With PET-OMat-S (machine-learned potential), we obtain for Ni2Cu3Au3 in P2/m a unit-cell volume of 111.0 Å³ and a number of formula units Z of 1.
With SOGGA11, we obtain for In3Ga2N4As in R3m a unit-cell volume (hexagonal axes, 30 atoms) of 482.7 Å³.
With rev-vdW-DF2, we obtain for CdSn2ZnO4 in Imm2 a unit-cell volume of 273.7 Å³ and a number of formula units Z of 2.
With DFT-r2SCAN, we obtain for SnMgSr₂O₆ in No. 225 a unit-cell volume of 526.8 Å³ and a number of formula units Z of 4.